{"compound": "SnAs", "space_group": "C2/m", "method": "rev-vdW-DF2", "volume of the conventional unit cell (Z = 12) [Å³]": 669.8}
{"compound": "gold", "method": "DFT (PBEsol)", "volume of the conventional unit cell (4 atoms) [Å³]": 68.01}